{"formula": "orthorhombic palladium ditelluride (PdTe2)", "sg": "Pnnm, orthorhombic", "xc": "r2SCAN+SOC", "conventional cell volume [Å³]": 155.6, "number of atoms in the cell": 6}
{"formula": "monoclinic RbSr5Cr8P8", "sg": "Cm, monoclinic", "xc": "r2SCAN+rVV10", "unit cell volume (Z = 2) [Å³]": 978.6}
{"formula": "rock-salt silver(I) chloride", "sg": "Fm-3m, cubic", "xc": "PBE+rVV10L", "unit-cell volume (8 atoms) [Å³]": 170.3, "volume per atom [Å³]": 21.29}
{"formula": "CaCo2P2", "sg": "I4/mmm", "xc": "CHGNet 0.3.0 (machine-learned potential)", "unit-cell volume [Å³]": 139.8, "number of atoms in the cell": 10}
{"formula": "cubic Y3LuN4", "sg": "Pm-3m, cubic", "xc": "PBE", "unit-cell volume [Å³]": 115.2, "number of formula units Z": 1, "volume per atom [Å³]": 14.40}
{"formula": "rhombohedral In5Ga2PSb6", "sg": "R3m, rhombohedral", "xc": "r²SCAN", "cell volume (hexagonal axes, Z = 3) [Å³]": 1344}
{"formula": "triclinic Cr7V5O24", "sg": "P1, triclinic", "xc": "r2SCAN+U", "unit cell volume (36 atoms) [Å³]": 352.8}
{"formula": "cubic RbK2P", "sg": "Fm-3m, cubic", "xc": "MACE-MPA-0+D3(BJ) (machine-learned potential)", "cell volume (Z = 4) [Å³]": 475.6}
{"formula": "rhombohedral La4Zn3Ga", "sg": "R-3m, rhombohedral", "xc": "r²SCAN", "cell volume (hexagonal axes) [Å³]": 637.4, "number of atoms in the cell": 24, "volume per atom [Å³]": 26.56}
{"formula": "tetragonal Mg2LuTaO6", "sg": "P4/mmm, tetragonal", "xc": "PBEsol", "unit-cell volume (Z = 1) [Å³]": 133.6}
{"formula": "tetragonal NaMgSb", "sg": "P4/nmm, tetragonal", "xc": "PET-OMat-S (machine-learned potential)", "cell volume (6 atoms) [Å³]": 167.7}
{"formula": "ScAlP2", "sg": "P3m1", "xc": "MS2", "cell volume [Å³]": 93.42, "number of formula units Z": 1, "volume per atom [Å³]": 23.36}